At the r2SCAN level, Ba₂GdPaO₆ (Fm3̄m) shows a minimum Pa–O interatomic distance of 2.17 Å, a minimum Gd–O interatomic distance of 2.26 Å and a minimum Ba–O interatomic distance of 3.13 Å.